We ran r2SCAN+rVV10 on WMoO6 (P-1) and found that its unit cell volume is 196.6 Å³, its number of atoms in the cell is 16 and its volume per atom is 12.29 Å³.
We ran GGA-PBE on Cs2Cu9Te2Se5 (I4mm) and found that its volume of the conventional unit cell is 790.6 Å³ and its number of atoms in the cell is 36.
When NiMo (P2/m) is calculated with WC, the unit cell volume (Z = 4) is 103.9 Å³ and the volume per atom is 12.99 Å³.
We ran r²SCAN on LiIrS2 (Fd-3m) and found that its volume of the unit cell is 1039 Å³ and its number of formula units Z is 16.
When Mg3LaAl8 (P3m1) is calculated with r²SCAN, the unit cell volume (Z = 1) is 234.2 Å³.
We ran r2SCAN+rVV10 on SrCaCuGe3 (Fmmm) and found that its unit-cell volume is 1075 Å³ and its number of formula units Z is 8.
We ran r2SCAN+SOC on CdMgSSe (R3m) and found that its unit cell volume (hexagonal axes) is 617.2 Å³ and its number of formula units Z is 6.
When plutonium(III) iodide (P6_3/m) is calculated with GGA-PBEsol, the unit-cell volume is 283.6 Å³ and the number of formula units Z is 2.